Task: estimate the r2SCAN result for ScAlB4 [No. 65].
Answer: CIE L* 74, CIELAB a* (+ red, − green) 3, CIELAB yellow-blue coordinate b* 2 and CIELAB chroma 4